- CrVSe3 in P21/m: r2SCAN size of the V NMR quadrupolar coupling CQ 3.55 MHz, highest-frequency V NQR line 0.734 MHz